First-principles data

Formula & Space group & Case & Theory & Result \\
\hline
Ac4CoBr5 & Immm & - & r2SCAN+rVV10 & net magnetic moment μ 0.00 μ_B/atom \\
alpha-CaAlF5 & C2/c & interstitial H & HSE06 hybrid DFT & trap level Et − Ev (-1/+1) 6.57 eV; trap depth Ec − Et (-1/+1) 3.07 eV \\